Calculated properties

Q: What does r2SCAN give for Cr5Si [Cmmm, orthorhombic]?
A: The Young's modulus is 233 GPa.

Q: What does r2SCAN+rVV10 give for C0.78H0.22 glass (2.661 g/cm3) (remark: a learned potential made the glass)?
A: The Young's modulus is 473.606 GPa, the mean coordination is 3.573, the mean bond length is 1.500 Å, the formation energy is 0.380 eV/atom and the pressure is 14.089 GPa.